Simulation summary

According to r2SCAN with HSE06 band edges, a F_i center in BaPbF6 (R-3, no. 148) has a (+/0) donor level above the valence band of 1.67 eV, a (+/0) donor level below the conduction band of 3.70 eV, a (0/−) acceptor level above the valence band of 2.55 eV and a (0/−) acceptor level below the conduction band of 2.82 eV.

At the r2SCAN+U+rVV10 level, CaMn3Cl8 (R-3m) (at 300 K) shows a v_median of heat carriers along the axis of smallest κ of 1.4 km s⁻¹ and a median heat-carrier lifetime in the least thermally conductive direction of 13 ps.

According to r2SCAN, Pd7Bi3 (C2/m, no. 12) has an optical dielectric constant (real part, 633 nm) of -6.9 and an absorptive part ε2 of the complex permittivity for 633 nm light of 25.

According to r2SCAN, Hf2Pd2AlBi (I-42d, no. 122) has a shortest Hf–Pd distance of 2.63 Å, a shortest Pd–Al distance of 2.67 Å and a shortest Pd–Bi distance of 2.79 Å.

At the r2SCAN level, Y2AlF9 (P-3m1) shows an ε(0) of 5.9.

At the r2SCAN level, VCrAlC (P-3m1, no. 164) shows a formation enthalpy of -0.34 eV/atom.

According to r2SCAN, La2Ga4O9 (Pbam, no. 55) has a bulk modulus of 119 GPa.

At the r2SCAN+U level, FeMoO4F (C2/c, no. 15) shows a shortest Mo–O distance of 1.76 Å and a shortest Fe–F distance of 1.96 Å.

At the r2SCAN+rVV10 level, a NiGe (011)/Se (10-10) stack (remark: this method failed a lab check: work of separation) shows a work per unit area to separate the interface into two free surfaces of 1.13 J m⁻².

At the HSE06 level, Ca2MgMoO6 (C2/m, no. 12) shows a clamped-ion dielectric permittivity ε(∞) of 4.20, an optical refractive index of 2.05, an optical anisotropy Δn of 0.023, a below-bandgap Fresnel reflectance of 0.119 and a clamped-ion polarisability of 14.2 Å³ per formula unit.

At the LDA level, ordered Mg0.5Zn0.5Se (P-4m2, no. 115) (+2.25% biaxial strain in the (001) plane) shows a strain-induced change in total energy of 4.276 meV atom⁻¹ and an avg. in-plane stress (+ = tension) of 1.309 GPa.

At the r2SCAN level, AgZn (I41/amd, no. 141) shows an average Bader volume of Ag of 17.6 Å3 and an average Bader volume of Zn of 13.6 Å3.

At the HSE06 level, MnCoPt2Ni2 (P2/m) shows a net magnetization of 1.53 μB/atom.

At the r2SCAN, harmonic level, Cu3Sn (P63/mmc) shows a highest lattice vibrational frequency from the r2SCAN meta-GGA of 221 cm-1, a min. cell-doubling phonon freq. (r2SCAN, imaginary as negative) of 44 cm-1, a band-edge frequency ratio f_upper/f_lower of the first phononic bandgap calculated with r2SCAN (1 if no gap exists) of 1, an RMS displacement of Sn along one axis at 0 K (r2SCAN) of 0.0369 Å, an average vibrational frequency of Sn (r2SCAN) of 126 cm-1 and a ⟨F⟩_Sn (r²SCAN) of 126 N/m.

According to r2SCAN, Rb2TiTeO6 (R3, no. 146) (at 300 K) has a percentage ratio of third-order to harmonic forces under classical thermal sampling of 14, a four-phonon scattering as a percentage of all scattering of heat-carrying phonons of 8 and a percentage of lattice thermal conductivity from wave-like tunnelling of 7.

At the r2SCAN level, YCoAl2 (Cmcm, no. 63) shows an absorptive part of the interband relative permittivity at 3 eV of 12 and an absorptive part of the interband relative permittivity at 5 eV of 7.9.

At the r2SCAN level, Rb2CaCd2O4 (C2/m, no. 12) shows a hole effective mass mh* at 2° to the [10−1] axis of 2.2 m_0, a hole effective mass along the b axis of 3.3 m_0 and an effective mass of holes at 22° to the ab-plane normal of 6.1 m_0.

According to HSE06, perovskite GdGaO3 has a HSE06 Young's modulus of 237 GPa, a shear modulus (HSE06) of 91 GPa, a HSE06 bulk modulus of 195 GPa and an acoustic impedance of 50.76 MRayl.

According to r2SCAN, at 300 K with vibrations, spinel MgCo2O4 has a phonon-corrected volume V at 300 K from the r2SCAN meta-GGA of 9.52 Å3/atom.

According to r2SCAN+rVV10, CH6O8P2Pu (P21/c, no. 14) has a distance to the convex hull of 68 meV atom⁻¹, a cohesive energy Ec of 4.83 eV/atom, a calculated density of 4.32 g/cc and a spin-orbit-corrected formation energy per atom of -1.770 eV/atom.

According to r2SCAN+rVV10, melt-quenched amorphous 47Al2O3–27La2O3–26.1SiO2 (mol%) (remark: a learned potential made the glass; this method failed its lab check; its conductivities tend to be low) has an AF thermal conductivity at 600 K of 0.963 W/(m·K).

At the r2SCAN level, Ca4SiN4 (P21/c, no. 14) (at 600 K) shows an intragrain lattice thermal conductivity along a for a grain size of 100 nm of 2.1 W/(m·K), a b-axis κph within one 100 nm crystallite of 1.7 W/(m·K) and a κL along c in a single 100 nm grain of 1.6 W/(m·K).

According to r2SCAN+rVV10, SrAcAgS3 (Cmcm, no. 63) has a principal EFG component Vzz at the Ac site of 7.02 ×10²¹ V/m² and a (Vxx − Vyy)/Vzz at the Ac site of 0.35.

According to r2SCAN with HSE06 band edges, an Al_Hf center in CuInHfS4 (Imma, no. 74) has a (0/−) acceptor level above the valence band of 0.02 eV and a (0/−) acceptor level below the conduction band of 1.28 eV.